Computed values

| compound | space group | theory | result |
|---|---|---|---|
| trigonal Eu2 I2 Te1 | P$\bar{3}$m1 | r2SCAN+rVV10 | enthalpy of formation -1.89 eV per atom |
| orthorhombic barium terbium nickel oxide (BaTb$_2$NiO$_5$) | Immm | r2SCAN, quasi-harmonic to first order | r2SCAN-calculated average linear thermal expansivity at T = 300 K 11.3 ppm/K; linear thermal expansivity α averaged from 300 K to 1000 K using the r2SCAN meta-GGA 12.5 ppm/K; mode-averaged Grüneisen parameter at 300 K calculated with the r²SCAN functional 1.93; isochoric temperature derivative of pressure at 300 K from r2SCAN 4.86 MPa/K |